Simulation summary

[DFT (r2SCAN)] orthorhombic Sr2Ge: unit cell volume = 403.8 Å³, number of formula units Z = 4
[SCAN] rutile HfO2: unit cell volume = 73.54 Å³, number of atoms in the cell = 6
[DFT (r2SCAN)] Pb7Se6Te (R3m, #160): unit cell volume (hexagonal axes, Z = 3) = 1645 Å³
[DFT (r2SCAN)] Ba8AgGa2 (C2/m): unit cell volume = 980.1 Å³, number of formula units Z = 2, volume per atom = 44.55 Å³
[rSCAN] ordered Sn0.2Ge0.8Se (R3m, #160) (remark: doubtful: it relaxed to a cell whose proportions differ from the given one's by over 8%): unit cell volume (hexagonal axes, 30 atoms) = 738.7 Å³
[DFT (r2SCAN)] AgCu2O4 (C2/m, #12): unit cell volume (Z = 4) = 304.1 Å³
[DFT (PBE)] GeSiO4 (I41md): unit cell volume = 214.7 Å³, number of formula units Z = 4
[PET-OMAD-S+D3(BJ) (machine-learned potential)] Ga2Te2S3 (C2/m, #12): unit cell volume = 325.8 Å³, number of atoms in the cell = 14
[hybrid DFT (HSE06)] SrYCuSe3 (Cmcm, #63): unit cell volume (Z = 4) = 589.7 Å³
[DFT (r2SCAN)] Ca11N8 (P-1, #2): unit cell volume = 356.4 Å³, number of atoms in the cell = 19
[DFT (r2SCAN)] NaLi2LaP2 (P-3m1): unit cell volume = 115.1 Å³, number of formula units Z = 1, volume per atom = 19.18 Å³
[DFT (r2SCAN)] LiFe6Ge4 (R-3m, #166): unit cell volume (hexagonal axes, 33 atoms) = 433.6 Å³
[DFT (r2SCAN)] Pa5Zn (C2/m, #12): unit cell volume (12 atoms) = 275.9 Å³
[HSE03] Sr3InO (Pm-3m, #221): unit cell volume (5 atoms) = 141.9 Å³
[DFT (PBE)] Cu3PAs (Cmme): unit cell volume (Z = 4) = 333.5 Å³, volume per atom = 16.67 Å³
[DFT (r2SCAN)] LaRh2As2 (C2/m, #12): unit cell volume (10 atoms) = 194.0 Å³
[DFT (r2SCAN)] ZrTi3Fe2As3 (Amm2): unit cell volume = 275.4 Å³, number of formula units Z = 2, volume per atom = 15.30 Å³
[r2SCAN+U+rVV10] V2BrClF4 (P21/m): unit cell volume (Z = 2) = 277.3 Å³
[DFT (PBEsol)] Ge6O (P-31m, #162): unit cell volume (Z = 1) = 118.9 Å³
[DFT (PBE)] Hf2ZrCN2 (P-3m1, #164): unit cell volume = 72.99 Å³, number of atoms in the cell = 6
[rev-vdW-DF2] NiPdSn2S6 (Cm, #8): unit cell volume = 454.3 Å³, number of atoms in the cell = 20, volume per atom = 22.72 Å³
[DFT (PBEsol)] Ca2SiTe4 (I-42m): unit cell volume = 545.5 Å³, number of atoms in the cell = 14, volume per atom = 38.96 Å³
[DFT (r2SCAN)] Zn3W3O8 (R-3m, #166): unit cell volume (hexagonal axes) = 929.9 Å³, number of formula units Z = 6
[B3LYP] BaY2ZnO5 (Pnma): unit cell volume = 512.6 Å³, number of formula units Z = 4, volume per atom = 14.24 Å³
[PET-OMat-S (machine-learned potential)] Cu2S (P43212): unit cell volume (Z = 4) = 177.2 Å³
[DFT (PBEsol)] Sr2Zn2Br (P63/mmc, #194): unit cell volume (Z = 2) = 282.5 Å³
[DFT (r2SCAN)] MoVGaC (P-3m1, #164): unit cell volume = 99.81 Å³, number of formula units Z = 2
[DFT (r2SCAN)] Al2Ga2SnO8 (C2/m, #12): unit cell volume = 290.7 Å³, number of atoms in the cell = 26
[PET-OMat-S (machine-learned potential)] ZrV3O8 (C2/m, #12): unit cell volume = 263.5 Å³, number of atoms in the cell = 24
[DFT (PBEsol)] BaGa2Ge2 (I4/mmm, #139): unit cell volume (10 atoms) = 227.1 Å³, volume per atom = 22.71 Å³
[SG4] TaAu (Cmme, #67): unit cell volume (8 atoms) = 137.6 Å³
[DFT (r2SCAN)] Mg2ZnBN3 (P63/mmc, #194): unit cell volume = 169.3 Å³, number of formula units Z = 2